galena (PbS) (space group Fm-3m), started as Pmmn / PBEsol (remark: doubtful) / mode-averaged Grüneisen parameter at T = 300 K 2.235; vs measured: Grüneisen parameter 1.94 (derived from expansion, compressibility and heat capacity)